Simulation summary

| Compound | Space group | System | Method | Remark | Result |
|---|---|---|---|---|---|
| LiYAsH | P4/nmm | - | DFT-r2SCAN | - | mean Bader basin volume (Li) 3.5 Å³; mean Bader basin volume (Y) 15.1 Å³; mean Bader basin volume (As) 35.1 Å³; mean Bader basin volume (H) 8.4 Å³ |
| CaTi2O5 | Pbam | - | DFT-r2SCAN | - | strongest infrared line 292 cm-1; strongest infrared line's intensity 1546 km/mol; total infrared intensity 12025 km/mol; highest polar longitudinal frequency 833 cm-1 |
| Sc4RuPd2In | R-3m | - | DFT-r2SCAN | - | absorption of a small sphere in water (400 to 700 nm) 21 μm²/μm³; absorption of a small sphere in water (700 to 1350 nm) 9.3 μm²/μm³ |
| vanadium metal (V) | Im-3m | - | DFT-r2SCAN | - | formation energy 0.00 eV/atom |
| Ga5Al3Sb8 | Amm2 | - | DD-PBE0 | - | calculated smallest direct gap 0.682 eV |
| Sm2ZnAl | P4/mmm | using the Sm2ZnIn cell parameters | DFT (LDA) | - | density of states within about 0.2 eV of the Fermi level 5.992 states/eV per atom; mean Fermi velocity 0.550 10⁵ m/s; spin polarisation near the Fermi level 89.27 %; largest spin moment on one atom 5.661 μB |
| NaCuC2 | P4/mmm | - | r2SCAN+D4 | doubtful | mean electronic relative permittivity 4.615; long-wavelength refractive index (mean over directions) 2.148 |
| Zr36Ga12CO12 | Pmm2 | non-spin-polarized | DFT-r2SCAN | - | formation energy -1.46 eV/atom |
| PdCu5Au2 | I4/mmm | - | DFT-r2SCAN | - | elastic constant (C11) 259 GPa; elastic constant (C12) 99.6 GPa; elastic constant (C13) 146 GPa; elastic constant (C33) 197 GPa; elastic constant (C44) 78.9 GPa; elastic constant (C66) 41.1 GPa |
| tellurium(IV) oxide (TeO2) | P-1 | holes in the valence band | HSE06 + spin-orbit coupling | - | Seebeck coefficient at 600 K (doping 1e+18 per cm³) 758 μV/K; Seebeck coefficient at 600 K (doping 1e+19 per cm³) 559 μV/K; Seebeck coefficient at 600 K (doping 1e+20 per cm³) 361 μV/K; Seebeck coefficient at 600 K (doping 1e+21 per cm³) 160 μV/K |
| U3TiGe5 (0001) | P63/mcm | - | DFT-r2SCAN | - | surface energy 1.47 J/m2 |
| BaPd3Pt2 | P6/mmm | - | DFT-r2SCAN | - | unscreened plasma energy of free electrons 4.26 eV; least unscreened plasma energy over polarisations 3.32 eV; lowest plasmon 7.18 eV; plasmonic quality −ε1/ε2 at 633 nm 0.42; sunlight absorbed by an opaque piece 38 %; daylight through a 10 nm film 25 % |
| Ba2Mn2O5 | Pbam | - | r2SCAN+U shifted to the HSE06 gap | - | refractive index at 589 nm (along a) 2.38; refractive index at 589 nm (along b) 2.39; refractive index at 589 nm (along c) 2.34 |
| BaPuO3 | Pnma | - | DFT-r2SCAN | - | electron effective mass 4.70 m_e |
| CuCr(NH3)4O4 | C2/c | - | r2SCAN+rVV10 | - | energy above hull 70 meV/atom; cohesive energy 3.77 eV/atom; density 2.28 g/cm³ |
| Ni7InAs2 | I4/mmm | - | DFT-r2SCAN | - | states at the Fermi level 0.53 per eV per atom |